Compound	Space group	Theory	Result
gamma0-lithium magnesium orthosilicate	-	r2SCAN	elastic stiffness constant C11 130 GPa; elastic stiffness constant C12 57.9 GPa; elastic stiffness constant C13 59.0 GPa; elastic stiffness constant C22 176 GPa; elastic stiffness constant C23 80.1 GPa; elastic stiffness constant C33 145 GPa
PdCaGe2	Cmcm	r2SCAN	elastic stiffness constant C11 95.6 GPa; elastic stiffness constant C12 64.1 GPa; elastic stiffness constant C13 48.4 GPa; elastic stiffness constant C22 145 GPa; elastic stiffness constant C23 84.2 GPa; elastic stiffness constant C33 117 GPa
Ni21Si2B6	Fm-3m	r2SCAN	elastic stiffness constant C11 366 GPa; elastic stiffness constant C12 192 GPa; elastic stiffness constant C44 87.6 GPa
Ca4N2Se	Cmcm	r2SCAN	elastic stiffness constant C11 144 GPa; elastic stiffness constant C12 28.7 GPa; elastic stiffness constant C13 32.9 GPa; elastic stiffness constant C22 119 GPa; elastic stiffness constant C23 53.5 GPa; elastic stiffness constant C33 116 GPa
La(SeO3)F	P21/c	r2SCAN	elastic stiffness constant C46 -5.1 GPa
BiSr2SbO6	P21/c	r2SCAN	elastic stiffness constant C46 7.9 GPa
MoNdO4Br	P-1	r2SCAN	elastic stiffness constant C11 113 GPa; elastic stiffness constant C12 27.8 GPa; elastic stiffness constant C13 43.5 GPa; elastic stiffness constant C22 131 GPa; elastic stiffness constant C23 21.9 GPa; elastic stiffness constant C33 108 GPa
Ta4BSe5	C2/m	r2SCAN	elastic stiffness constant C44 56.3 GPa; elastic stiffness constant C55 43.4 GPa; elastic stiffness constant C66 50.5 GPa; elastic stiffness constant C15 3.0 GPa; elastic stiffness constant C25 -11.7 GPa; elastic stiffness constant C35 -17.6 GPa